Simulation summary

At the DFT-r2SCAN level, NbWMn4 [P-3m1, no. 164] shows a ΔE_hull of 58 meV/atom, a cohesive energy (E_coh) of 4.52 eV atom⁻¹, a density of states at the Fermi energy of 0.71 per eV per atom, a band value of the electronic specific heat coefficient of 10.08 mJ/(mol K²), a density ρ of 9.82 g/cc and a spin-orbit-corrected formation energy per atom of 0.033 eV atom⁻¹.

At the DFT-r2SCAN level, TlSr2CaCu2O7 [P4/mmm, no. 123] shows a ΔE_hull of 8 meV/atom, a cohesive energy (E_coh) of 4.61 eV atom⁻¹, a density of states at the Fermi energy of 0.15 per eV per atom, a band value of the electronic specific heat coefficient of 4.5 mJ/(mol K²), a density ρ of 6.46 g/cc and a spin-orbit-corrected formation energy per atom of -1.874 eV atom⁻¹.

According to DFT-r2SCAN, NbV2W3Mo6 [Cmmm, no. 65] has a ΔE_hull of 51 meV/atom, a cohesive energy (E_coh) of 6.18 eV atom⁻¹, a density of states at the Fermi energy of 0.42 per eV per atom, a band value of the electronic specific heat coefficient of 12.0 mJ/(mol K²), a density ρ of 11.81 g/cc and a spin-orbit-corrected formation energy per atom of -0.054 eV atom⁻¹.

At the DFT-r2SCAN level, NiAs-type CuSn shows a ΔE_hull of 11 meV/atom, a cohesive energy (E_coh) of 3.57 eV atom⁻¹, a density of states at the Fermi energy of 0.31 per eV per atom, a band value of the electronic specific heat coefficient of 1.46 mJ/(mol K²), a density ρ of 8.14 g/cc and a spin-orbit-corrected formation energy per atom of 0.014 eV atom⁻¹.

At the DFT-r2SCAN level, YbZr2Ru3 [P4/mmm, no. 123] shows a ΔE_hull of 3 meV/atom, a cohesive energy (E_coh) of 5.93 eV atom⁻¹, a density of states at the Fermi energy of 0.82 per eV per atom, a band value of the electronic specific heat coefficient of 11.64 mJ/(mol K²), a density ρ of 10.27 g/cc and a spin-orbit-corrected formation energy per atom of -0.570 eV atom⁻¹.

At the DFT-r2SCAN level, MgFeGe4 [I4/mcm, no. 140] shows a ΔE_hull of 192 meV/atom, a cohesive energy (E_coh) of 3.56 eV atom⁻¹, a density of states at the Fermi energy of 0.19 per eV per atom, a band value of the electronic specific heat coefficient of 2.64 mJ/(mol K²) and a density ρ of 6.24 g/cc.

At the DFT-r2SCAN level, Mg2NiRuAs2 [Ibam, no. 72] shows a ΔE_hull of 65 meV/atom, a cohesive energy (E_coh) of 3.81 eV atom⁻¹, a density of states at the Fermi energy of 0.52 per eV per atom, a band value of the electronic specific heat coefficient of 7.38 mJ/(mol K²) and a density ρ of 6.11 g/cc.

At the DFT-r2SCAN level, La5AuGe3 [P-62m, no. 189] shows a ΔE_hull of 119 meV/atom, a cohesive energy (E_coh) of 4.70 eV atom⁻¹, a density of states at the Fermi energy of 0.49 per eV per atom, a band value of the electronic specific heat coefficient of 10.35 mJ/(mol K²), a density ρ of 7.19 g/cc and a spin-orbit-corrected formation energy per atom of -0.837 eV atom⁻¹.

At the DFT-r2SCAN level, TiFeB3 [Cmcm, no. 63] shows a ΔE_hull of 44 meV/atom, a cohesive energy (E_coh) of 6.32 eV atom⁻¹, a density of states at the Fermi energy of 0.27 per eV per atom, a band value of the electronic specific heat coefficient of 3.10 mJ/(mol K²) and a density ρ of 5.40 g/cc.

In the lab, Mg7Zn3 (amorphous) shows a density of 2.92 g/cm³. According to DFT-r2SCAN, Mg7Zn3 [P63mc, no. 186] has a ΔE_hull of 43 meV/atom, a cohesive energy (E_coh) of 1.67 eV atom⁻¹, a density of states at the Fermi energy of 0.31 per eV per atom, a band value of the electronic specific heat coefficient of 7.4 mJ/(mol K²) and a density ρ of 3.02 g/cc.

At the DFT-r2SCAN level, Ca2MgAl [Fm-3m, no. 225] shows a ΔE_hull of 35 meV/atom, a cohesive energy (E_coh) of 2.53 eV atom⁻¹, a density of states at the Fermi energy of 0.48 per eV per atom, a band value of the electronic specific heat coefficient of 4.48 mJ/(mol K²) and a density ρ of 1.96 g/cc.

According to DFT-r2SCAN, Y2NiRh3Ge4 [P-4m2, no. 115] has a ΔE_hull of 19 meV/atom, a cohesive energy (E_coh) of 5.35 eV atom⁻¹, a density of states at the Fermi energy of 0.45 per eV per atom, a band value of the electronic specific heat coefficient of 10.6 mJ/(mol K²) and a density ρ of 8.12 g/cc.

According to DFT-r2SCAN, SrIrGa3Al [Pmma, no. 51] has a ΔE_hull of 106 meV/atom, a cohesive energy (E_coh) of 4.09 eV atom⁻¹, a density of states at the Fermi energy of 0.24 per eV per atom, a band value of the electronic specific heat coefficient of 3.36 mJ/(mol K²), a density ρ of 7.33 g/cc and a spin-orbit-corrected formation energy per atom of -0.585 eV atom⁻¹.

According to DFT-r2SCAN, DyCo3Ga2 [P6/mmm, no. 191] has a ΔE_hull of 59 meV/atom, a density of states at the Fermi energy of 0.56 per eV per atom, a band value of the electronic specific heat coefficient of 7.86 mJ/(mol K²), a density ρ of 9.01 g/cc and a net moment of the non-4f electrons of 0.00 μB per formula unit.

At the DFT-r2SCAN level, Ni2GaSi3 [C2221, no. 20] shows a ΔE_hull of 59 meV/atom, a cohesive energy (E_coh) of 4.68 eV atom⁻¹, a density of states at the Fermi energy of 0.15 per eV per atom, a band value of the electronic specific heat coefficient of 2.10 mJ/(mol K²) and a density ρ of 5.78 g/cc.

In experiments on V3Ga (Pm-3n), the Sommerfeld coefficient is 96.8 mJ/(mol K²) and the density is 6.64 g/cm³ (x-ray lattice parameters). At the DFT-r2SCAN level, V3Ga [Cmcm] shows a ΔE_hull of 29 meV/atom, a cohesive energy (E_coh) of 4.46 eV atom⁻¹, a density of states at the Fermi energy of 0.49 per eV per atom, a band value of the electronic specific heat coefficient of 4.64 mJ/(mol K²) and a density ρ of 6.80 g/cc.

At the DFT-r2SCAN level, Sc3SiC3 [Cmcm, no. 63] shows a ΔE_hull of 11 meV/atom, a cohesive energy (E_coh) of 6.27 eV atom⁻¹, a density of states at the Fermi energy of 0.25 per eV per atom, a band value of the electronic specific heat coefficient of 4.13 mJ/(mol K²) and a density ρ of 3.56 g/cc.

According to r2SCAN+rVV10, Hg12SnF7 [P1, no. 1] has a ΔE_hull of 69 meV/atom, a cohesive energy (E_coh) of 1.98 eV atom⁻¹, a density of states at the Fermi energy of 0.09 per eV per atom, a band value of the electronic specific heat coefficient of 4.4 mJ/(mol K²), a density ρ of 10.34 g/cc and a spin-orbit-corrected formation energy per atom of -1.034 eV atom⁻¹.

According to r2SCAN+rVV10, AuTeSe [P2/c, no. 13] has a ΔE_hull of 41 meV/atom, a cohesive energy (E_coh) of 3.06 eV atom⁻¹, a density of states at the Fermi energy of 0.20 per eV per atom, a band value of the electronic specific heat coefficient of 1.44 mJ/(mol K²), a density ρ of 9.02 g/cc and a spin-orbit-corrected formation energy per atom of -0.056 eV atom⁻¹.

At the DFT-r2SCAN level, Ca2Zn4Ga3Ge [P-4m2] shows a ΔE_hull of 48 meV/atom, a cohesive energy (E_coh) of 2.62 eV atom⁻¹, a density of states at the Fermi energy of 0.32 per eV per atom, a band value of the electronic specific heat coefficient of 7.6 mJ/(mol K²) and a density ρ of 5.47 g/cc.

According to r2SCAN+rVV10, BaCuSi [P4/nmm, no. 129] has a ΔE_hull of 66 meV/atom, a cohesive energy (E_coh) of 4.04 eV atom⁻¹, a density of states at the Fermi energy of 0.48 per eV per atom, a band value of the electronic specific heat coefficient of 3.39 mJ/(mol K²) and a density ρ of 4.55 g/cc.

At the DFT-r2SCAN level, YRuPdGe2 [I-4m2] shows a ΔE_hull of 23 meV/atom, a cohesive energy (E_coh) of 5.20 eV atom⁻¹, a density of states at the Fermi energy of 0.48 per eV per atom, a band value of the electronic specific heat coefficient of 5.60 mJ/(mol K²) and a density ρ of 8.30 g/cc.

According to r2SCAN+U, Y2NiRhO6 [P21/c] has a ΔE_hull of 16 meV/atom, a density of states at the Fermi energy of 0.14 per eV per atom, a band value of the electronic specific heat coefficient of 3.4 mJ/(mol K²) and a density ρ of 6.43 g/cc.

At the DFT-r2SCAN level, La3Pd4Zn4 [Immm, no. 71] shows a ΔE_hull of 0.0 meV/atom, a cohesive energy (E_coh) of 3.82 eV atom⁻¹, a density of states at the Fermi energy of 0.49 per eV per atom, a band value of the electronic specific heat coefficient of 12.6 mJ/(mol K²) and a density ρ of 8.14 g/cc.

At the DFT-r2SCAN level, Ti6CrCo5 [Cmmm, no. 65] shows a ΔE_hull of 20 meV/atom, a cohesive energy (E_coh) of 4.92 eV atom⁻¹, a density of states at the Fermi energy of 0.48 per eV per atom, a band value of the electronic specific heat coefficient of 13.4 mJ/(mol K²) and a density ρ of 6.60 g/cc.

At the DFT-r2SCAN level, ScCu4Si2 [R-3m, no. 166] shows a ΔE_hull of 65 meV/atom, a cohesive energy (E_coh) of 4.45 eV atom⁻¹, a density of states at the Fermi energy of 0.38 per eV per atom, a band value of the electronic specific heat coefficient of 6.30 mJ/(mol K²) and a density ρ of 6.08 g/cc.

According to DFT-r2SCAN, MgZnSn2 [P4/mmm, no. 123] has a ΔE_hull of 199 meV/atom, a cohesive energy (E_coh) of 2.34 eV atom⁻¹, a density of states at the Fermi energy of 0.38 per eV per atom, a band value of the electronic specific heat coefficient of 3.60 mJ/(mol K²), a density ρ of 6.12 g/cc and a spin-orbit-corrected formation energy per atom of 0.091 eV atom⁻¹.

At the DFT-r2SCAN level, LaAgAu2 [Pmmn, no. 59] shows a ΔE_hull of 31 meV/atom, a cohesive energy (E_coh) of 4.04 eV atom⁻¹, a density of states at the Fermi energy of 0.42 per eV per atom, a band value of the electronic specific heat coefficient of 4.00 mJ/(mol K²), a density ρ of 11.7 g/cc and a spin-orbit-corrected formation energy per atom of -0.627 eV atom⁻¹.

At the DFT-r2SCAN level, Ti2TaAg [P4/mmm] shows a ΔE_hull of 66 meV/atom, a cohesive energy (E_coh) of 5.02 eV atom⁻¹, a density of states at the Fermi energy of 0.71 per eV per atom, a band value of the electronic specific heat coefficient of 6.64 mJ/(mol K²), a density ρ of 9.14 g/cc and a spin-orbit-corrected formation energy per atom of 0.025 eV atom⁻¹.

At the DFT-r2SCAN level, TiNi10B3 [Fm-3m] shows a ΔE_hull of 40 meV/atom, a cohesive energy (E_coh) of 5.31 eV atom⁻¹, a density of states at the Fermi energy of 0.48 per eV per atom, a band value of the electronic specific heat coefficient of 15.8 mJ/(mol K²) and a density ρ of 7.98 g/cc.

According to DFT-r2SCAN, BaSr3Au2 [C2/m, no. 12] has a ΔE_hull of 52 meV/atom, a cohesive energy (E_coh) of 2.91 eV atom⁻¹, a density of states at the Fermi energy of 0.61 per eV per atom, a band value of the electronic specific heat coefficient of 8.70 mJ/(mol K²), a density ρ of 5.53 g/cc and a spin-orbit-corrected formation energy per atom of -0.532 eV atom⁻¹.

According to DFT-r2SCAN, CaMg3Rh4 [P4/mmm, no. 123] has a ΔE_hull of 82 meV/atom, a cohesive energy (E_coh) of 4.00 eV atom⁻¹, a density of states at the Fermi energy of 0.49 per eV per atom, a band value of the electronic specific heat coefficient of 9.20 mJ/(mol K²) and a density ρ of 6.85 g/cc.